{"compound": "Cd₂TeSe", "space_group": "I4̄2d", "method": "an optimally tuned hybrid (PBE-based)", "tuned fraction of short-range exact exchange [%]": 35.1, "Wannier function spread (tuning orbital) [Å²]": 3.65}
{"compound": "rubidium tungstate (Rb₂WO₄)", "space_group": "C2/m", "method": "r2SCAN + SOC", "r²SCAN bandgap including SOC [eV]": 5.22}
{"compound": "MgCdS₂", "space_group": "P4/mmm", "system": "lattice parameters set to MgCdSe₂ values", "method": "MACE-MPA-0 (machine-learned potential)", "bulk modulus [GPa]": 36}
{"compound": "RbMnGeBr₅", "space_group": "C2/c", "method": "r2SCAN+U+rVV10 shifted to the HSE06 gap", "index of refraction for 589 nm light polarized perpendicular to the bc-plane": 2.05, "RI at 589 nm (along b)": 2.06, "nc(589 nm)": 2.22}
{"compound": "(112̄0) Ba₂IrNiZn₆ surface", "space_group": "R3̄m", "system": "film thickness 13.2 Å", "method": "r2SCAN meta-GGA", "density of electronic states g(E) within roughly 0.2 eV on either side of the Fermi level [states/eV per atom]": 0.401}
{"compound": "MgIn₂SnO₆", "space_group": "R3", "system": "positive charge carriers (holes)", "method": "HSE06 + SOC", "absolute Seebeck coefficient S(T = 900 K) at doping level N = 1e+18 cm⁻³ [μV K⁻¹]": 864, "absolute Seebeck coefficient S(T = 900 K) at doping level N = 1e+19 cm⁻³ [μV K⁻¹]": 666, "absolute Seebeck coefficient S(T = 900 K) at doping level N = 1e+20 cm⁻³ [μV K⁻¹]": 467, "absolute Seebeck coefficient S(T = 900 K) at doping level N = 1e+21 cm⁻³ [μV K⁻¹]": 270}
{"compound": "crystalline W3Pt on amorphous Al2O3 with 4.5 O/nm² between them", "method": "r2SCAN meta-GGA", "remark": "a learned potential made the glass", "electrode work function (WF) after interface cleavage [eV]": 5.369, "ideal work of separation with unrelaxed surfaces [J/m^2]": 2.268}
{"compound": "Mn3Al", "space_group": "Fm-3m", "method": "SevenNet-l3i5 (machine-learned potential)", "remark": "not the ground state", "lowest zone-centre optic mode frequency (negative when imaginary) [cm⁻¹]": -60.19}
{"compound": "Mg₂ZnBeTe₄", "space_group": "Pm", "method": "r2SCAN+rVV10", "mean atomic volume [Å^3/atom]": 27.2}
{"compound": "CaNb(BO₃)₂", "space_group": "R3̄", "method": "HSE06 hybrid DFT", "calculated band gap Eg [eV]": 2.06}
{"compound": "K₂MnBr₄Cl₂", "space_group": "C2/m", "method": "r2SCAN+U+rVV10", "largest on-site spin moment (sphere-integrated) [μB]": 3.35}
{"compound": "Sr₃NiInO₆", "space_group": "C2/c", "method": "r2SCAN+U", "effective density of states in the valence band at 300 K [cm^-3]": 2.2e+20, "separation of the two highest valence bands in the VBM spin channel [eV]": 0.00, "energy offset to the valence-band maximum of the other spin channel [eV]": 0.73}
{"compound": "Bi2Ti2O7", "space_group": "P32", "system": "(11-21) surface", "method": "r2SCAN meta-GGA", "surface energy per unit area [J/m^2]": 0.88}
{"compound": "CsRb₂LiBr₄", "space_group": "Cmcm", "method": "r2SCAN+rVV10", "valence-band separation Ev1 − Ev2 [eV]": 0.00}
{"compound": "Ca2AgInTe4", "space_group": "I-42m", "method": "DFT (PBEsol)", "lowest zone-centre optic mode frequency (negative when imaginary) [cm⁻¹]": 25.72}
{"compound": "Hf₂RhCu", "space_group": "P4/mmm", "method": "r2SCAN meta-GGA", "real part of the dielectric constant at a wavelength of 633 nm": -6.6, "imaginary relative permittivity (2nk) at 633 nm": 14}